Calculated properties

Formula	Symmetry	System	Method	Remark	Result
rhombohedral TaVC2	R-3m, rhombohedral	-	DFT-r2SCAN	-	minimum vanadium–carbon bond distance d_min 2.14 Å; minimum tantalum–carbon bond distance d_min 2.19 Å
monoclinic SrPtAs2O5	Cm, monoclinic	-	DFT-r2SCAN	-	theoretical density 5.84 g/cm^3; decomposition energy (negative if stable) 76 meV/atom; energy of cohesion 4.73 eV atom⁻¹
monoclinic Zn5Ga4Al2	C2/m, monoclinic	-	DFT-r2SCAN	-	elastic stiffness C11 91.2 GPa; elastic stiffness C12 66.4 GPa; elastic stiffness C13 48.2 GPa; elastic stiffness C22 117 GPa; elastic stiffness C23 50.8 GPa; elastic stiffness C33 125 GPa
cubic LiCa4B3N6	Im-3m, cubic	(100) facet, terminated by half a layer of Ca over N, from the bulk band edges	DFT-HSE06	-	surface ionization potential (IP) 2.7 eV
zircon-type YbVO4	-	at a temperature of 600 K	DFT-r2SCAN	-	phonon frequency below which 50% of the heat is carried 65 1/cm; phonon frequency below which 90% of the heat is carried 318 1/cm
tetragonal CrNi9Ga2	P4/mmm, tetragonal	-	DFT-r2SCAN	-	mean atoms-in-molecules (AIM) charge on Cr 0.87 e; mean atoms-in-molecules (AIM) charge on Ni -0.20 e; mean atoms-in-molecules (AIM) charge on Ga 0.45 e
orthorhombic Er3CrS6	Pnnm, orthorhombic	-	DFT-HSE06	4f levels left out	calculated electronic band gap 1.2 eV
orthorhombic LiSiB6	Cmce, orthorhombic	-	DFT-r2SCAN	-	energy above the hull (EAH) 0.0 meV/atom; energy of cohesion 5.65 eV atom⁻¹; theoretical density 2.35 g/cm^3
triclinic Ba4CuIr2O9	P1, triclinic	-	r²SCAN+U	-	magnitude of the spin contribution to the copper magnetic moment in the presence of SOC 0.61 μB; net spin magnetic moment including spin–orbit interaction 1.01 μB per formula unit
monoclinic Ca2Ir2P	C2/c, monoclinic	-	DFT-r2SCAN	-	plasma energy ħω_p 2.33 eV; root-mean-square Fermi velocity 3.97 ×10⁵ m/s; electrical resistivity times electron MFP 40.9 ×10⁻¹⁶ Ω m²; ω_p,min 1.28 eV; highest plasma frequency ω_p in any direction 3.47 eV; figure of merit ρλ along the optimal transport axis 20.4 ×10⁻¹⁶ Ω m²
hexagonal Lu5Si3	P6_3/mcm, hexagonal	-	DFT-r2SCAN	-	average energy of a set of vacancies 1.90 eV
tetragonal Ba2Sr2P2O	I4/mmm, tetragonal	-	r²SCAN with spin–orbit coupling	The undoped crystal's own electrons and holes change the coefficient by 10 μV/K or more up to 10¹⁸ per cm³ at 900 K, and the second set's often at heavier doping and lower temperature too. Those values hang on the gap, and on giving electrons and holes the same relaxation time. r2SCAN usually makes a gap too narrow. HSE06 gives these bands a gap of 1.19 eV	intrinsic Seebeck coefficient at 600 K -256 μV K⁻¹; intrinsic Seebeck coefficient at 900 K -245 μV K⁻¹
tetragonal Y2PdAu	P4/mmm, tetragonal	-	DFT-r2SCAN	-	Y 4d partial density of states at the Fermi level per eV per Y atom 0.75; Pd 4d partial density of states at the Fermi level per eV per Pd atom 0.20; Au 5d partial density of states at the Fermi level per eV per Au atom 0.11
LaLuP2	P4/mmm	-	PET-MAD-S 1.6 (machine-learned potential)	without LO-TO splitting	ω_max(Γ) 290 1/cm
PdSeO4	C2/c	Pd vacancy	r²SCAN with HSE06 band edges	further charges may be stable	zero-phonon line (ZPL) for electron capture at q = -1 1.22 eV; structural relaxation energy after a defect of charge -1 captures an electron 0.73 eV; mean phonon energy E_ph for capture of an electron by the -1 charge state 40 meV; lower limit of the Huang-Rhys parameter for electron capture at q = -1 18.5; classical CC-diagram barrier to nonradiative electron trapping by a defect of charge -1 0.08 eV
Bi(HSeO3)(SeO3)	Cc	-	r²SCAN+rVV10	-	dω_max/dP -22.6 cm-1/GPa; Grüneisen parameter γ_i of the highest-wavenumber mode -0.17; lowest mode gamma of vibrations at 50 cm-1 or higher -0.17; B 24 GPa